First-principles data

Q: What does LDA give for NaSmS2 in R-3m (remark: other calculations of this phase find no net moment)?
A: The magnetic moment is 5.0 μB/formula unit.

Q: What does vdW-DF2 give for beta-Pu2O3 (remark: other calculations of this phase find no net moment)?
A: The magnetic moment is 10.0 μB/formula unit.

Task: estimate the r2SCAN result for Zn4TeS3 in P3m1.
Answer: total spin moment 0.00 μB/formula unit

Task: estimate the HSEsol result for TlLaSe2 in I41/amd.
Answer: net magnetic moment 0.00 μB/formula unit

Task: estimate the r²SCAN+U result for Ba2FeNbO6 in Fm-3m.
Answer: magnetic moment 0.00 μB per formula unit

Task: estimate the revTPSS result for K2OsCl4Br2 in Imm2 (remark: another spin order may be lower).
Answer: magnetic moment per formula unit 2.00 μB

Task: estimate the r²SCAN+U result for Ni3Cr2Sb(PO4)6 in R3.
Answer: net magnetic moment 11.00 μB per formula unit

Task: estimate the r2SCAN result for NiGaF6 in R-3 (remark: doubtful; other calculations of this phase find no net moment).
Answer: magnetic moment 3.00 μB/formula unit